Computed values

CaIrMg in P-62m; DFT-r2SCAN; interband contribution to ε2 at 0.5 eV: 49; interband contribution to ε2 at 0.75 eV: 43; interband contribution to ε2 at 1 eV: 24; interband contribution to ε2 at 1.25 eV: 31; interband contribution to ε2 at 1.5 eV: 31; interband contribution to ε2 at 2 eV: 15
F6IrRb3 in C2/m; DFT-r2SCAN; conduction-band effective mass at 21° from the normal to the (001) plane: 3.9 mₑ; b-axis electron effective mass: 4.6 mₑ; electron effective mass along [10−1]: 5.0 mₑ
Sc2NiGa5 in I4/mmm; DFT-r2SCAN; per-atom electron population of the occupied Ga(4p) states: 2.2; Ga 4p-band center vs. EF (occupied states): -3.63 eV
Ag2I6Mn in Fm-3m; PBEsol+DMFT; max. long-lived d moment (PM state): 3.681 μB; largest instantaneous d-shell magnetic moment: 3.857 μB
Se4Te3 in C2/m, under 4.5 GPa; rev-vdW-DF2 (remark: doubtful: it relaxed to a cell whose proportions differ from the given one's by over 8%); average volume per atom: 25 A^3/atom
Fe2O8P2Zn in C2/c; r2SCAN+U; density of states effective mass for electrons: 0.71 mₑ; conduction band effective density of states Nc at 300 K: 1.5e+19 cm^-3; energy difference from the first conduction band to the next with the same spin: 0.17 eV; hole DOS mass mdh: 23 mₑ; effective valence band density of states (300 K): 2.8e+21 cm^-3; VB1–VB2 splitting in the spin channel of the VBM: 0.00 eV
Cr0.5Ru0.5O2 in P42/mnm, random alloy; r2SCAN+U; mean absolute spin magnetic moment within Cr atomic spheres: 2.13 μB; mean absolute spin magnetic moment within Ru atomic spheres: 0.97 μB; mean absolute spin magnetic moment within O atomic spheres: 0.10 μB
Sr4AuBi2Sb2 in C2/m; r2SCAN+rVV10; second-order elastic constant C11: 45.9 GPa; second-order elastic constant C12: 22.0 GPa; second-order elastic constant C13: 24.7 GPa; second-order elastic constant C22: 73.1 GPa; second-order elastic constant C23: 20.9 GPa; second-order elastic constant C33: 64.1 GPa
NbWMo4 in Cmmm; BEEF-vdW; electronic density of states near the Fermi level (within about 0.2 eV): 0.525 states/eV per atom
ErSF in P4/nmm, (100) surface, 3.7 Å film; DFT-r2SCAN (remark: not the ground state); surface electron affinity (EA): 5.2 eV
C17H10Br2F2N6 in P21/m; r2SCAN+rVV10; conduction-band effective mass: 11.00 mₑ
B4NbY in Pmmm, (111) surface; DFT-r2SCAN; electron work function: 3.7 eV